Calculated properties

formula	symmetry	case	observed	functional	Sommerfeld parameter γ [mJ/(mol K²)]
YCoC	P4_2/mmc	-	Sommerfeld coefficient 14.01 mJ/(mol K²)	PBEsol+DMFT	19.983
La3Ni2C6	I4/mmm	-	-	PBEsol+DMFT	21.21
Co6BSnPb	F-43m	-	-	PBEsol+DMFT	40.734
Ru2CoAl3	P4/mmm	-	-	PBEsol+DMFT	11.484
MoNi2Si2	I4/mmm	-	-	PBEsol+DMFT	3.570
VSnPtSe6	Cm	-	-	PBEsol+DMFT	47.664
Ta8CoSi3	P422	-	-	PBEsol+DMFT	26.64
Fe2In3	P-3m1	under biaxial strain of +2% in the (0001) plane, other dimensions fixed	-	PBEsol+DMFT	152.20
NbO	Pm-3m	-	Sommerfeld coefficient 2.48 mJ/(mol K²) (ordered defect NaCl)	PBEsol+DMFT	2.574
LaRuGa5	P4/mmm	-	-	PBEsol+DMFT	4.935
Co3Ga	Immm	-	-	PBEsol+DMFT	124.68
Ni2GaZn	P6_3/mmc	-	-	PBEsol+DMFT	6.776
LaNiO2	P4/mmm	+2.4% axial strain along [001] at fixed cross-section	-	PBEsol+DMFT	28.608
V2MoSe2Te4	P3m1	-	-	PBEsol+DMFT	41.067
HfNbAsP	P6_3mc	-	-	PBEsol+DMFT	4.304
PdPtS4	Fdd2	-	-	PBEsol+DMFT	8.076